First-principles data

## SiC (space group P63mc), diffusion of the Al_Si-Va_Si complex, 4H, charge state -1, unpaired electrons: 2
HSE06 hybrid DFT results
migration energy in the (0 0 1) plane: 5.40 eV
highest saddle-point energy for solute jumps: 4.36 eV

## Pb2MnWO6 (space group Fm-3m)
r2SCAN + spin-orbit coupling results
orbital magnetic moment of manganese with spins along [1 1 −1]: 0.016 μB
orbital magnetic moment of manganese with spins along [1 −1 0]: 0.016 μB

## Cs2Te2 (space group Pbam)
r2SCAN+rVV10 shifted to the HSE06 gap results
refractive index n_a at 589 nm: 2.71
index of refraction along b at a wavelength of 589 nm: 3.11
n_c(589 nm): 2.18

## Ba2LaAg6 (space group P6/mmm)
r2SCAN meta-GGA results
La NQCC (absolute value): 16.7 MHz
highest zero-field quadrupole resonance frequency of the La nuclei: 3.58 MHz
silver electric field gradient (V_zz): 8.94 ×10²¹ V/m²
silver electric field gradient (EFG) asymmetry parameter: 0.49